First-principles data

compound & space group & theory & result \\
\hline
CsCr5S8 & C2/m & r2SCAN & conventional cell volume 540.7 Å³; number of formula units Z 2 \\
XeF$_{2}$ & I4/mmm, #139 & r²SCAN+D3(BJ) & conventional cell volume 125.3 Å³; number of formula units Z 2 \\
Sr2Te3O8 & C2/c & r2SCAN & conventional cell volume (52 atoms) 1127 Å³ \\
GaPdAl & P-6m2, #187 & PBEsol & conventional cell volume (Z = 1) 45.59 Å³; volume per atom 15.20 Å³ \\
LiAgS & P42/mmc & PET-OMAD-S (machine-learned potential) & conventional cell volume (Z = 2) 104.0 Å³; volume per atom 17.33 Å³ \\
Sc$_{3}$CdN & Pm-3m, #221 & PBEsol & conventional cell volume 86.19 Å³; number of atoms in the cell 5; volume per atom 17.24 Å³ \\
ZnLuLi & P-62m, #189 & PBEsol & conventional cell volume (Z = 3) 174.0 Å³ \\
SnTiBa$_{2}$O$_{6}$ & Fm-3m, #225 & rigid-ion Morse (force field) & conventional cell volume (Z = 4) 536.0 Å³ \\
hexagonal close-packed Ta & - & LDA & conventional cell volume (2 atoms) 35.28 Å³ \\
Ni$_{6}$PtMn & Fm-3m, #225 & PET-OMat-S (machine-learned potential) & conventional cell volume (Z = 4) 375.8 Å³ \\
AlGa$_{4}$Co & I4/mcm, #140 & r2SCAN & conventional cell volume (Z = 4) 368.2 Å³; volume per atom 15.34 Å³ \\
ZnHgMg$_{2}$SeTe$_{3}$ & Pmm2, #25 & PBEsol & conventional cell volume 244.9 Å³; number of formula units Z 1 \\